Compound; Space group; Case; Theory; Result
SrTiV2O8; C2/m; electrons; r2SCAN + SOC; "Seebeck coefficient at 900 K (doping 1e+18 per cm³) -686 μV/K; Seebeck coefficient at 900 K (doping 1e+19 per cm³) -488 μV/K; Seebeck coefficient at 900 K (doping 1e+20 per cm³) -291 μV/K; Seebeck coefficient at 900 K (doping 1e+21 per cm³) -107 μV/K"
AgSn2BrCl4; C2/m; -; r2SCAN+rVV10; formation energy -1.0 eV per atom